r2SCAN gives monoclinic Fe$_2$Sr$_2$Si$_2$C (C2/m) an energy above the ground-state hull of 106 meV/atom, a cohesive energy (E$_{coh}$) of 4.49 eV per atom, an electronic density of states at the Fermi level N(E$_F$) of 0.52 per eV per atom, a Sommerfeld parameter γ from the bare DOS at E$_F$ of 8.54 mJ/(mol K²) and a density of 4.48 g/cc.